{"compound": "BiTiO3", "space_group": "R-3c", "method": "DFT (PBE)", "volume of the conventional unit cell (hexagonal axes, Z = 6) [Å³]": 375.2}
{"compound": "Cu8Mo3O20S", "space_group": "#6", "method": "hybrid DFT (HSE06)", "volume of the unit cell (32 atoms) [Å³]": 428.5, "volume per atom [Å³]": 13.39}
{"compound": "BaMgPt2Zn", "space_group": "I-4m2", "method": "DFT (r2SCAN)", "unit cell volume (10 atoms) [Å³]": 216.4, "volume per atom [Å³]": 21.64}
{"compound": "Pb7Sn2", "space_group": "#162", "method": "optB86b-vdW", "cell volume V [Å³]": 270.0, "number of formula units Z": 1}
{"compound": "BiGeSb3Se7", "space_group": "#156", "method": "rev-vdW-DF2", "volume of the unit cell [Å³]": 319.8, "number of atoms in the cell": 12}
{"compound": "Ca2Ge3N4SiSr2", "space_group": "#6", "method": "DFT (r2SCAN)", "unit cell volume [Å³]": 203.9, "number of formula units Z": 1}
{"compound": "Tl3CuF6", "space_group": "R-3m", "method": "DFT (r2SCAN)", "conventional cell volume (hexagonal axes) [Å³]": 529.8, "number of formula units Z": 3, "volume per atom [Å³]": 17.66}
{"compound": "Sc4As3Te", "space_group": "Cmmm", "method": "DFT (PBEsol)", "volume of the conventional unit cell (16 atoms) [Å³]": 334.4, "volume per atom [Å³]": 20.90}